First-principles data

tetragonal CsSH (cesium hydrogen sulfide) (I4/m) by a model fitted to full electron-phonon transport (PBEsol, on bands fitted to HSE06's) → optimal orientation-averaged n-type S²σ from a model fitted to full e-ph matrix elements 2.1 μW/(cm K²)